monoclinic Na2PmHoSe4 (space group #10)
functional: r²SCAN+rVV10 shifted to the HSE06 gap
refractive index at long wavelengths: 2.39
electronic permittivity: 5.70
refractive index at 589 nm: 2.56
birefringence at long wavelengths: 0.140
birefringence at 589 nm: 0.192
onset of direct absorption at 1 per μm: 3.36 eV

BaAg2IrF8 (space group P2/m), +4.5% biaxial strain in the (100) plane
functional: r2SCAN
remark: doubtful
energy relative to the unstrained cell: 12.33 meV/atom

tetragonal CsRbCaH4 (space group #107)
functional: HSE06
calculated least direct gap: 4.19 eV
calculated band gap with spin-orbit coupling: 4.18 eV

TaNb2W4Mo (space group Pmmm), neutral Ta vacancy, 32-atom cell, from the pure elements
functional: r²SCAN+SOC
formation energy: 3.84 eV